Simulation summary

* rock-salt ThC (space group Fm-3m), (100) surface: RPBE N adsorption energy (RPBE) -0.91 eV
* Ir3Si (space group I4/mcm), (101) surface: RPBE N adsorption energy (RPBE) 0.03 eV